Computed values

According to HSE06 with spin–orbit coupling, electron transport in inverse perovskite AuORb<sub>3</sub> has a thermoelectric power at 600 K and a carrier density of 1e+18 cm⁻³ of -569 μV K⁻¹, a thermoelectric power at 600 K and a carrier density of 1e+19 cm⁻³ of -372 μV K⁻¹, a thermoelectric power at 600 K and a carrier density of 1e+20 cm⁻³ of -186 μV K⁻¹ and a thermoelectric power at 600 K and a carrier density of 1e+21 cm⁻³ of -59 μV K⁻¹.

According to HSE06 with spin–orbit coupling, positive charge carriers (holes) in O<sub>3</sub>PbZr [Pnma, #62] has a thermoelectric power at 600 K and a carrier density of 1e+18 cm⁻³ of 665 μV K⁻¹, a thermoelectric power at 600 K and a carrier density of 1e+19 cm⁻³ of 467 μV K⁻¹, a thermoelectric power at 600 K and a carrier density of 1e+20 cm⁻³ of 274 μV K⁻¹ and a thermoelectric power at 600 K and a carrier density of 1e+21 cm⁻³ of 109 μV K⁻¹.